DFT results

- Ga2InP3 (C2/m): PET-OMAD-S (machine-learned potential) unit cell volume 522.8 Å³, number of atoms in the cell 24
- NbMoSe4 (Cm): optB88-vdW unit cell volume (Z = 2) 264.6 Å³
- Pd5Ca (P6/mmm): r2SCAN meta-GGA conventional cell volume (Z = 1) 107.4 Å³, volume per atom 17.90 Å³
- BiBr3 (Pnma): r²SCAN+D4 volume of the unit cell 518.4 Å³, number of formula units Z 4